Simulation summary

| Crystal | Space group | Case | Functional | E_opt (lowest bright exciton, with any SOC correction) [eV] |
|---|---|---|---|---|
| Na3TaO4 | C2/c | gap: G0W0 | derived from the Bethe-Salpeter equation (on r²SCAN's bands, from G0W0's gap), with any spin-orbit correction | 5.76 |